Simulation summary

CaHfIr2Al (I-4m2) / HSE06 (remark: without LO-TO splitting) / maximum zone-center phonon frequency (no LO-TO splitting): 310 cm^-1
amorphous Si66Ca34 oxynitride with 52% N / r2SCAN+rVV10 (remark: a learned potential made the glass) / glass-limit thermal conductivity at room temperature from Cahill's formula: 1.2 W/(m·K) / Cahill-Pohl minimum thermal conductivity at high temperature: 1.5 W/(m·K) / longitudinal sound velocity v_l: 7.09 km s⁻¹ / shear-wave velocity V_S: 3.99 km s⁻¹
MoCl2 (Cmce) / r2SCAN+U+rVV10 / E_hull: 323 meV atom⁻¹ / mass density: 3.75 g/cm3 [experiment: density 3.71 g/cm³ (298 K)]
ZnSiO3 ilmenite, at 600 K / r²SCAN / median mean free path of heat-carrying phonons: 15 nm / κ-weighted median phonon speed: 4.3 km s⁻¹ / median τ of heat-carrying phonons: 3.2 ps
theta-Al2O3(100) slab / r2SCAN+rVV10 / surface ionization energy: 7.12 eV
CaPdCu4 (F-43m), on the lattice of CaPdAg4 / HISS / average DOS within approximately ±0.2 eV of the Fermi level: 0.288 states/eV per atom
orthorhombic Pd3Se (#63) / optB88-vdW / calculated electronic band gap: 0.00 eV
Y2InAs (R-3m) / r2SCAN+rVV10 / calculated electronic band gap: 0.00 eV
wurtzite GaAs, -1% biaxial strain in the (11-20) plane / r²SCAN / phonon thermal conductivity perpendicular to the c-axis at room temperature: 40.39 W/(m·K) [experiment: unstrained GaAs (zincblende, F-43m): thermal conductivity 0.45 W/(cm K) (300 K)]
monoclinic CoCs2Br2F2 (#12) / r2SCAN+U+rVV10 / effective hole mass parallel to b: 8.4 m0 / hole mass 11° off the c-axis: 8.9 m0 / hole effective mass at 11° from the normal to the bc plane: 22 m0
monoclinic RuAsS (#14), on the lattice of RuAsSe / HSE06 / calculated smallest valence-to-conduction band gap at the same k-point: 1.856 eV
cubic MnLi4I6F (#216) / HSE06 / calculated energy gap for one spin direction: 3.82 eV
Ni2Rh3O8 (C2/m) / r2SCAN+U / Ni 3d contribution to N(E_F) in states per eV per Ni atom: 0.18 / Rh 4d contribution to N(E_F) in states per eV per Rh atom: 0.83 / O 2p contribution to N(E_F) in states per eV per O atom: 0.28
SnVSe2 (P63/mmc) / r²SCAN / electric field gradient (EFG) V_zz at tin nuclei: 12.9 ×10²¹ V/m² / (V_xx − V_yy)/V_zz at the Sn site: 0.08 / electric field gradient (EFG) V_zz at vanadium nuclei: -4.16 ×10²¹ V/m² / (V_xx − V_yy)/V_zz at the V site: 0.54 / magnitude of the V quadrupole coupling constant: 5.23 MHz / maximum vanadium nuclear quadrupole resonance (NQR) frequency: 1.09 MHz
rhombohedral GaCdAsS (#160) / SOGGA11-X / calculated smallest valence-to-conduction band gap at the same k-point: 3.068 eV
tetragonal AlZn2CuS4 (#121), substitutional nickel on the zinc site (Ni_Zn) / DD-RSH-CAM / (+/0) thermodynamic transition level above the valence band edge: 0.88 eV / (+/0) thermodynamic transition level below the conduction band edge: 3.06 eV / (0/-) thermodynamic transition level above the valence band edge: 3.40 eV / (0/-) thermodynamic transition level below the conduction band edge: 0.54 eV